First-principles data

Crystal	Symmetry	System	Theory	Result
C<sub>12</sub>H<sub>12</sub>N<sub>4</sub>	C2/c, monoclinic	-	r²SCAN+rVV10	n-type DOS effective mass 3.1 m₀; conduction band effective density of states N<sub>c</sub> at 300 K 1.4e+20 per cm³; energy distance from the lowest conduction band to the next 0.24 eV; effective hole mass 2.3 m₀; DOS effective mass m*<sub>DOS</sub> (holes) 2.8 m₀; effective valence band density of states (300 K) 1.2e+20 per cm³
LaNiCuSn<sub>2</sub>	P4/nmm, tetragonal	119Sn Mössbauer effect	r2SCAN	mean isomer shift δ with respect to CaSnO<sub>3</sub> or SnO<sub>2</sub> 1.80 mm/s
C<sub>13</sub>H<sub>14</sub>BrNO	P-1, triclinic	-	r²SCAN+rVV10	energy above the convex hull 197 meV atom⁻¹; cohesive energy (E<sub>coh</sub>) 4.85 eV per atom; D<sub>calc</sub> 1.62 g/cm³
TlCuAsSe<sub>3</sub>	P2<sub>1</sub>/m, monoclinic	-	r²SCAN+rVV10	colour parameter L* 73; a* value -2; color parameter b* -4; CIE 1976 a,b chroma 5
BaHfF<sub>6</sub>	Cmme, orthorhombic	CB electrons	HSE06 with spin–orbit coupling	(PF/τ)_max (300 K) 6.6 ×10¹⁰ W/(m K² s); (PF/τ)_max (600 K) 15 ×10¹⁰ W/(m K² s); (PF/τ)_max (900 K) 20 ×10¹⁰ W/(m K² s)
CIF<sub>3</sub>	Cmc2<sub>1</sub>, orthorhombic	-	RS-DDH	theoretical energy band gap 6.75 eV
Ti<sub>2</sub>Pt<sub>4</sub>Cu<sub>3</sub>	C2/m, monoclinic	-	r2SCAN	Im ε<sub>inter</sub> at ħω = 0.5 eV 50; Im ε<sub>inter</sub> at ħω = 0.75 eV 35; Im ε<sub>inter</sub> at ħω = 1 eV 28; Im ε<sub>inter</sub> at ħω = 1.25 eV 30; Im ε<sub>inter</sub> at ħω = 1.5 eV 35; Im ε<sub>inter</sub> at ħω = 2 eV 30
Y<sub>8</sub>CoCu<sub>2</sub>	C2/m, monoclinic	-	r2SCAN	stiffness matrix element C<sub>46</sub> 3.9 GPa